First-principles data

HfN2Zn (P3m1, no. 156), point defect B_i
functional: r²SCAN
remark: may include the filling of a band
binding energy for single-B insertion: -3.74 eV